First-principles data

Sr2FeO3Br (P4/nmm), calculated at 300 K
functional: r2SCAN+U+rVV10
frequency below which heat is carried (50%): 63 cm-1
frequency below which heat is carried (90%): 295 cm-1

Mg5ZnO6 (C2/m), calculated at 600 K
functional: DFT (r2SCAN)
frequency below which heat is carried (50%): 101 cm-1
frequency below which heat is carried (90%): 416 cm-1

CuMgO2 (I41/amd), at 300 K
functional: DFT (r2SCAN)
frequency below which heat is carried (50%): 77 cm-1
frequency below which heat is carried (90%): 308 cm-1

MgIrTaO6 (P42nm), calculated at 300 K
functional: DFT (r2SCAN)
frequency below which heat is carried (50%): 60 cm-1
frequency below which heat is carried (90%): 160 cm-1

Ba2NiN2 (I4/mmm), calculated at 300 K
functional: DFT (r2SCAN)
frequency below which heat is carried (50%): 48 cm-1
frequency below which heat is carried (90%): 115 cm-1

tavorite lithium iron phosphate hydroxide, calculated at 300 K
functional: r2SCAN+U
frequency below which heat is carried (50%): 78 cm-1
frequency below which heat is carried (90%): 176 cm-1

Cs2WS4 (cesium tetrathiotungstate) (Pnma), calculated at 300 K
functional: r2SCAN+rVV10
frequency below which heat is carried (50%): 22 cm-1
frequency below which heat is carried (90%): 53 cm-1

CuCoPtS4 (Imma), calculated at 300 K
functional: DFT (r2SCAN)
frequency below which heat is carried (50%): 55 cm-1
frequency below which heat is carried (90%): 115 cm-1

Nb2Ru3Sn2 (R3m), calculated at 300 K
functional: DFT (r2SCAN)
frequency below which heat is carried (50%): 71 cm-1
frequency below which heat is carried (90%): 170 cm-1

Ca9O2F14 (P-3), calculated at 300 K
functional: DFT (r2SCAN)
frequency below which heat is carried (50%): 61 cm-1
frequency below which heat is carried (90%): 177 cm-1

L12 Mn3Ir (Pm-3m), calculated at 300 K
functional: DFT (r2SCAN)
remark: These force constants put the top of the spectrum at 283 cm⁻¹, where frozen waves give 303, so the fit is doubtful
frequency below which heat is carried (50%): 94 cm-1
frequency below which heat is carried (90%): 210 cm-1

BiIn2Se4I (Pnma), calculated at 300 K
functional: r2SCAN+rVV10
frequency below which heat is carried (50%): 24 cm-1
frequency below which heat is carried (90%): 67 cm-1

Sr4FePtO8 (Cmmm), at 300 K
functional: r2SCAN+U
frequency below which heat is carried (50%): 56 cm-1
frequency below which heat is carried (90%): 203 cm-1

SnS2 (R-3m), at 300 K
functional: r2SCAN+rVV10
frequency below which heat is carried (50%): 57 cm-1
frequency below which heat is carried (90%): 135 cm-1

CuGeO3 (copper metagermanate) (C2/m), calculated at 600 K
functional: r2SCAN+rVV10
frequency below which heat is carried (50%): 77 cm-1
frequency below which heat is carried (90%): 239 cm-1

O3-type sodium thiochromite (R-3m), calculated at 300 K
functional: DFT (r2SCAN)
frequency below which heat is carried (50%): 113 cm-1
frequency below which heat is carried (90%): 229 cm-1